At the r2SCAN+rVV10 level, Ag₂MgGeSe₄ (space group I-4) shows an Ag 4d PDOS per atom integrated over occupied states of 9.9, an occupied Ag 4d band center relative to the valence band maximum of -3.15 eV, a Ge 4s PDOS per atom integrated over occupied states of 1.3, an occupied Ge 4s band center relative to the valence band maximum of -9.81 eV, a Ge 4p PDOS per atom integrated over occupied states of 2.2 and a Se 4p PDOS per atom integrated over occupied states of 4.8.
According to DFT-r2SCAN, Sr3Ag3Zn (space group C2/m) has an Ag 4d PDOS per atom integrated over occupied states of 9.9, an Ag 4d-band center vs. E_F (occupied states) of -5.06 eV, a Zn 3d PDOS per atom integrated over occupied states of 10 and a Zn 3d-band center vs. E_F (occupied states) of -7.50 eV.
According to DFT-r2SCAN, ordered SrZn₂Ga₀.₅Al₁.₅ (space group P-4m2) has a Zn 3d PDOS per atom integrated over occupied states of 9.9, a Zn 3d-band center vs. E_F (occupied states) of -7.45 eV, a Ga 4s PDOS per atom integrated over occupied states of 1.4, a Ga 4s-band center vs. E_F (occupied states) of -6.13 eV, a Ga 4p PDOS per atom integrated over occupied states of 2.9 and a Ga 4p-band center vs. E_F (occupied states) of -2.69 eV.
According to r2SCAN+U+rVV10, CuNiF₂ (space group R-3m) has a Cu 3d PDOS per atom integrated over occupied states of 9.9, a Cu 3d-band center vs. E_F (occupied states) of -1.41 eV, a Ni 3d PDOS per atom integrated over occupied states of 8.2, a Ni 3d-band center vs. E_F (occupied states) of -6.16 eV, a F 2p PDOS per atom integrated over occupied states of 5.7 and a F 2p-band center vs. E_F (occupied states) of -8.05 eV.